DFT results

Sn₄IrLi (I4/mcm, no. 140) by DFT-r2SCAN -> total magnetic moment per formula unit 0.00 μB
BiMnOsO6 (P312) by r2SCAN+U -> total magnetic moment 0.00 μB per formula unit
GeSe₂ (P4₂/nmc, no. 137) by r2SCAN+rVV10 -> magnetic moment 0.00 μB per formula unit
Al₁₁O₁₅N (P1, no. 1) by r2SCAN+rVV10 -> M_tot per f.u. 0.00 μ_B
AlZr₈ (I4/mmm, no. 139) by DFT-r2SCAN -> total magnetic moment 0.00 μB per formula unit
Ti₅Sc₂B₈C₃ (P3̄m1, no. 164) by r2SCAN+rVV10 -> magnetic moment per formula unit 0.00 μB
AlSrSi₅ (Pnma, no. 62) by DFT-r2SCAN -> total spin moment 0.00 μB/formula unit
Al₂PdY (Cmcm, no. 63) by DFT-r2SCAN -> total spin moment 0.00 μB per formula unit
spinel CdCr2O4 (Fd-3m) by r2SCAN+U -> magnetic moment per formula unit 6.00 μB
Y₃Sb₃V₂O₁₄ (C2, no. 5) by PBE+U -> net magnetic moment 0.02 μB per formula unit
V₂Mg₂BaO₈ (I4₁/acd, no. 142) by r2SCAN+U -> net magnetic moment 0.00 μB per formula unit
BiIn₂La₅ (I4/mcm, no. 140) by DFT-r2SCAN -> total spin moment 0.12 μB per formula unit
Ti₂GeO₃ (C2, no. 5) by r2SCAN+U -> net magnetic moment 0.00 μB per formula unit
Hg3(BO3)2 (R-3c) by r2SCANh -> total spin moment 0.00 μB/formula unit
Zn₂CaAsP (P2₁/m, no. 11) by DFT-r2SCAN -> magnetic moment 0.00 μB per formula unit
TlPF₆ (R3̄, no. 148) by r2SCAN+rVV10 -> total magnetic moment 0.00 μB/formula unit
MoCoP (Pnma) by DFT-r2SCAN (remark: the magnetic order is undecided) -> total spin moment 0.14 μB per formula unit
Nb₃YO₆ (Immm, no. 71) by DFT-r2SCAN -> total magnetic moment 0.00 μB/formula unit
SiZrCrN₃ (P3m1, no. 156) by DFT-HSE06 -> magnetic moment per formula unit 0.00 μB
Li2ZnSi3 (P3m1) by DFT-r2SCAN -> magnetic moment 0.00 μB/formula unit
MnFe2Al (I4/mmm) by TASK (remark: other calculations of this phase find no net moment) -> net magnetic moment 3.83 μB/formula unit
Ni₄PtEu₂B₃ (P4/mbm, no. 127) by PBE+U (remark: another spin order may be lower) -> total magnetic moment per formula unit 14.1 μB
TiB₄ (Immm, no. 71) by DFT-r2SCAN -> total magnetic moment 0.00 μB per formula unit
InZnPS (R3m, no. 160) by HSE06+D3 -> total magnetization 0.00 μB per formula unit
KSbP₂O₈ (R3̄, no. 148) by DFT-r2SCAN -> magnetic moment per formula unit 0.00 μB
rhombohedral HoOF by DFT-PBEsol (remark: other calculations of this phase find no net moment) -> net moment 4.00 μB/formula unit
HfKCsCl₆ (P2₁/m, no. 11) by DFT-r2SCAN -> net moment per formula unit 0.00 μB
Ga₂Mg₃Se₆ (C2, no. 5) by DFT-HSE06 -> total magnetic moment per formula unit 0.00 μB
NbCrO₃ (R3̄, no. 148) by WC (remark: another spin order may be lower) -> magnetic moment 2.44 μB/formula unit
Rh₃Fe₅O₁₂ (P1, no. 1) by DFT-r2SCAN -> total spin moment per formula unit 5.0 μB
Hg2In5Te2 (Cmce) by r2SCAN+rVV10 -> net magnetic moment 0.00 μB per formula unit
SnBe₂SiAs₄ (C2, no. 5) by r2SCAN+rVV10 -> total spin moment 0.00 μB per formula unit